Computed values

FeRh2Ir8 (C2/m) by r2SCAN → largest local spin moment inside an integration sphere 3.19 μB